[r²SCAN] chalcopyrite AgAlSe2 [I-42d]: cell volume (Z = 4) = 393.8 Å³
[GGA-PBE] BaSrSb [Imm2]: cell volume = 497.4 Å³, number of formula units Z = 4, volume per atom = 41.45 Å³